formula  space group  theory  result
monoclinic VTaC  Cm  r²SCAN  unit cell volume (18 atoms) 222.8 Å³
HfZr2TiO8  P-42m  MACE-MPA-0 (machine-learned potential)  unit cell volume (12 atoms) 134.3 Å³; volume per atom 11.19 Å³
cubic HgSO4  F-43m  r2SCAN+rVV10  cell volume (Z = 4) 595.9 Å³
orthorhombic NbMg2N3  Cmme  r²SCAN  unit-cell volume (Z = 4) 311.3 Å³
B1 LaS  -  PBEsol  unit-cell volume 195.5 Å³; number of formula units Z 4
rhombohedral VKCl6  R-3  PBEsol  volume of the unit cell (hexagonal axes, 24 atoms) 588.8 Å³
eringaite (Sc2Ca3Si3O12)  -  r²SCAN  cell volume (Z = 8) 1835 Å³
TaVNi8  Pmmm  SG4  volume of the conventional unit cell 113.2 Å³; number of formula units Z 1
hexagonal Ba2K2Te2O9  P6_3/mmc  r²SCAN  unit cell volume (Z = 2) 525.0 Å³
tetragonal PdRuSi2  P4/mmm  PBE  cell volume (4 atoms) 54.02 Å³; volume per atom 13.50 Å³
tetragonal CuPr3N3  P4/mmm  r2SCAN+rVV10  volume of the conventional unit cell (Z = 1) 118.7 Å³
monoclinic Cs2SiS3  C2/m  HSE06  volume of the unit cell (24 atoms) 824.8 Å³